DFT results

r2SCAN+rVV10 run on Tl3Ce3FeSe8 in R-3m finished: electrons per atom (filled shells, Tl 6s) = 1.9, band centre from the Fermi level (filled shells, Tl 6s) = -4.71 eV, electrons per atom (filled shells, Tl 6p) = 0.9, electrons per atom (filled shells, Ce 5d) = 1.9
DFT (r2SCAN) run on BaCdPF in P4/nmm, No. 129 finished: electrons per atom (filled shells, Ba 5p) = 6.0, band centre from the valence band top (filled shells, Ba 5p) = -12.96 eV, electrons per atom (filled shells, Cd 4d) = 10, band centre from the valence band top (filled shells, Cd 4d) = -8.69 eV, electrons per atom (filled shells, P 3p) = 4.7, band centre from the valence band top (filled shells, P 3p) = -1.89 eV
DFT (r2SCAN) run on EuMn4Al8 in I4/mmm, No. 139 finished: electrons per atom (filled shells, Al 3p) = 2.2, band centre from the Fermi level (filled shells, Al 3p) = -3.46 eV
DFT (r2SCAN) run on Ca3Pd3Cu in Cmcm finished: electrons per atom (filled shells, Pd 4d) = 9.6, band centre from the Fermi level (filled shells, Pd 4d) = -2.93 eV, electrons per atom (filled shells, Cu 3d) = 9.8, band centre from the Fermi level (filled shells, Cu 3d) = -2.46 eV
r2SCAN+rVV10 run on KAu2UI8 in P-1, No. 2 finished: electrons per atom (filled shells, K 3p) = 6.0, band centre from the valence band top (filled shells, K 3p) = -13.40 eV, electrons per atom (filled shells, Au 5d) = 9.7, band centre from the valence band top (filled shells, Au 5d) = -3.04 eV, electrons per atom (filled shells, U 6d) = 2.7, electrons per atom (filled shells, U 5f) = 2.9
r2SCAN+rVV10 run on C16H12FNO2S in P-1, No. 2 finished: electrons per atom (filled shells, C 2p) = 2.8, band centre from the valence band top (filled shells, C 2p) = -4.64 eV, electrons per atom (filled shells, H 1s) = 0.7, band centre from the valence band top (filled shells, H 1s) = -5.83 eV, electrons per atom (filled shells, O 2p) = 4.7, band centre from the valence band top (filled shells, O 2p) = -4.43 eV
DFT (r2SCAN) run on TaMnRuSn in F-43m, No. 216 finished: electrons per atom (filled shells, Sn 5s) = 1.2, band centre from the valence band top (filled shells, Sn 5s) = -9.40 eV, electrons per atom (filled shells, Sn 5p) = 2.9, band centre from the valence band top (filled shells, Sn 5p) = -4.65 eV
DFT (r2SCAN) run on Sr2Ag6Ga3 in R-3c, No. 167 finished: electrons per atom (filled shells, Ag 4d) = 9.8, band centre from the Fermi level (filled shells, Ag 4d) = -5.22 eV, electrons per atom (filled shells, Ga 4s) = 1.3, band centre from the Fermi level (filled shells, Ga 4s) = -6.67 eV, electrons per atom (filled shells, Ga 4p) = 2.8, band centre from the Fermi level (filled shells, Ga 4p) = -2.96 eV
DFT (r2SCAN) run on ScPd6In8 in R-3, No. 148 finished: electrons per atom (filled shells, In 5p) = 2.0, band centre from the Fermi level (filled shells, In 5p) = -3.39 eV
r2SCAN+U run on CoAs2Te2O10 in P-1 finished: electrons per atom (filled shells, Te 5s) = 1.5, band centre from the valence band top (filled shells, Te 5s) = -8.75 eV, electrons per atom (filled shells, Te 5p) = 1.8, band centre from the valence band top (filled shells, Te 5p) = -5.07 eV, electrons per atom (filled shells, O 2p) = 5.0, band centre from the valence band top (filled shells, O 2p) = -3.38 eV
DFT (r2SCAN) run on Hf2Rh3Sn2 in R3m, No. 160 finished: electrons per atom (filled shells, Sn 5p) = 2.9, band centre from the Fermi level (filled shells, Sn 5p) = -3.80 eV
DFT (r2SCAN) run on La2ScRh3As4 in P-4m2, No. 115 finished: electrons per atom (filled shells, Rh 4d) = 8.3, band centre from the Fermi level (filled shells, Rh 4d) = -2.66 eV, electrons per atom (filled shells, As 4s) = 1.5, band centre from the Fermi level (filled shells, As 4s) = -11.58 eV, electrons per atom (filled shells, As 4p) = 3.5, band centre from the Fermi level (filled shells, As 4p) = -3.81 eV
DFT (r2SCAN) run on TiTaCo in Fddd, No. 70 finished: electrons per atom (filled shells, Ti 3d) = 2.9, band centre from the Fermi level (filled shells, Ti 3d) = -1.65 eV, electrons per atom (filled shells, Ta 5d) = 4.1, band centre from the Fermi level (filled shells, Ta 5d) = -2.13 eV, electrons per atom (filled shells, Co 3d) = 7.9, band centre from the Fermi level (filled shells, Co 3d) = -2.14 eV
DFT (r2SCAN) run on SrGa2Sn in Pnma, No. 62 finished: electrons per atom (filled shells, Ga 4s) = 1.2, band centre from the Fermi level (filled shells, Ga 4s) = -6.50 eV, electrons per atom (filled shells, Ga 4p) = 2.4, band centre from the Fermi level (filled shells, Ga 4p) = -3.08 eV, electrons per atom (filled shells, Sn 5s) = 1.4, band centre from the Fermi level (filled shells, Sn 5s) = -7.37 eV
r2SCAN+U run on Sr2LaCu3O6 in P4/mmm, No. 123 finished: electrons per atom (filled shells, O 2p) = 5.1, band centre from the valence band top (filled shells, O 2p) = -2.56 eV
DFT (r2SCAN) run on Sc2MgPt4Ga in P4/mmm, No. 123 finished: electrons per atom (filled shells, Sc 3d) = 1.9, band centre from the Fermi level (filled shells, Sc 3d) = -3.18 eV, electrons per atom (filled shells, Pt 5d) = 9.1, band centre from the Fermi level (filled shells, Pt 5d) = -3.74 eV, electrons per atom (filled shells, Ga 4s) = 1.3, band centre from the Fermi level (filled shells, Ga 4s) = -7.21 eV